Computed values

When FrAgF5 (space group C2/m) is calculated with r2SCAN+D3(BJ), the unit cell volume is 255.0 Å³ and the number of formula units Z is 2.
When Ti₆Al₂PN (space group C2/m) is calculated with PBEsol, the conventional cell volume is 299.1 Å³ and the number of atoms in the cell is 20.
We ran r2SCAN+rVV10 on Pb₂TcBr₈ (space group C2/m) and found that its unit cell volume (22 atoms) is 731.3 Å³.
We ran MACE-MPA-0 (machine-learned potential) on Co₂Se₃ (space group P2₁/m) and found that its volume of the unit cell is 176.4 Å³ and its number of formula units Z is 2.
We ran r2SCAN on YAg₂GaS₄ (space group P1) and found that its volume of the conventional unit cell is 359.5 Å³ and its number of formula units Z is 2.
We ran PBEsol on Ti₂TaMoC₃ (space group P1) and found that its unit cell volume is 80.85 Å³ and its number of formula units Z is 1.
When InBiSe (space group P3m1) is calculated with PET-OMAD-S (machine-learned potential), the volume of the unit cell is 326.7 Å³ and the number of formula units Z is 4.
We ran r2SCAN on AuGaZrO₄ (space group C2/c) and found that its conventional cell volume (84 atoms) is 1119 Å³.
We ran r2SCAN on α-Ti (space group P63/mmc) and found that its unit cell volume (2 atoms) is 34.61 Å³.
We ran PBE on sulvanite-type Cu₃NbTe₄ (space group P4̄3m) and found that its cell volume (Z = 1) is 216.6 Å³ and its volume per atom is 27.08 Å³.
When VRu₄Si₃ (space group P4/mmm) is calculated with r2SCAN, the unit cell volume is 100.6 Å³ and the number of formula units Z is 1.
When PtNi6Au (space group P4/mmm) is calculated with PBEsol, the volume of the conventional unit cell is 94.81 Å³ and the number of formula units Z is 1.